Calculated properties

Crystal, Space group, Method, Result
NaInSeTe, R3m, GGA-PBEsol, "volume of the unit cell (hexagonal axes, 12 atoms) 414.9 Å³"
Sr₂TiSnO₆, "P4/mmm, tetragonal", r²SCAN, volume of the conventional unit cell 127.4 Å³; number of atoms in the cell 10; volume per atom 12.74 Å³
CoPd₂Cu₃Sn₆, "P3m1, trigonal", GGA-PBEsol, volume of the unit cell (12 atoms) 221.0 Å³
CaCd₃(OH)S₃Cl, "Pmc2₁, orthorhombic", HSE06+D3, conventional cell volume (40 atoms) 845.6 Å³
carbon dioxide phase V, -, r²SCAN, volume of the conventional unit cell 90.72 Å³; number of formula units Z 4; volume per atom 7.560 Å³
HfTa, Pm-3m, LAK, cell volume V 41.85 Å³; number of atoms in the cell 2
Mg2CdPb, Pmm2, MACE-MPA-0 (machine-learned potential), volume of the unit cell (4 atoms) 97.39 Å³; volume per atom 24.35 Å³
monoclinic Cu2GeS3, Cc, r²SCAN, cell volume V 438.6 Å³; number of formula units Z 4
Ta₂AsP, "Imm2, orthorhombic", GGA-PBE, volume of the unit cell 134.0 Å³; number of formula units Z 2
FeCr₄Sn₃(PO₄)₈, "Cm, monoclinic", r²SCAN+U, volume of the conventional unit cell (Z = 2) 1130 Å³; volume per atom 11.77 Å³
FeRh₂BO₆, "Pnma, orthorhombic", r²SCAN+U, volume of the unit cell 390.8 Å³; number of atoms in the cell 40
rock salt cadmium oxide, -, PBE+D3(BJ), unit cell volume 106.7 Å³; number of formula units Z 4
K4CePu3O12, P-1, r²SCAN, unit cell volume 314.6 Å³; number of atoms in the cell 20; volume per atom 15.73 Å³
BiU₂N₂, "I4/mmm, tetragonal", r²SCAN, conventional cell volume (Z = 2) 195.3 Å³
SrMn2C2, I4/mmm, HISS, cell volume (10 atoms) 136.1 Å³; volume per atom 13.61 Å³
vanadium diphosphide (VP₂), "P6/mmm, hexagonal", PET-OMat-S (machine-learned potential), volume of the unit cell (3 atoms) 39.09 Å³
LaAgAl₂, "P4/nmm, tetragonal", PET-OMAD-S (machine-learned potential), cell volume (Z = 2) 165.7 Å³
Ba₂SrV₂O₈, "R3̄m, rhombohedral", GGA-PBEsol, cell volume V (hexagonal axes) 586.4 Å³; number of atoms in the cell 39
beta-strontium bromide, -, r²SCAN, conventional cell volume (Z = 4) 406.0 Å³
ordered PbZr₀.₅Ti₀.₅O₃, "R3m, rhombohedral", GGA-PBEsol, "volume of the unit cell (hexagonal axes, 30 atoms) 399.5 Å³"
cerium vanadate (CeVO₄), "P3₁21, trigonal", r²SCAN, volume of the conventional unit cell 311.6 Å³; number of formula units Z 3
ZrPt9Sb2, P4/mmm, r²SCAN, cell volume (Z = 1) 201.8 Å³; volume per atom 16.82 Å³
ScMgH4, R-3m, r²SCAN, volume of the unit cell (hexagonal axes) 160.0 Å³; number of formula units Z 3; volume per atom 8.890 Å³
NaCaTi₂VSiO₁₀, "C2, monoclinic", r²SCAN, volume of the unit cell (Z = 2) 382.1 Å³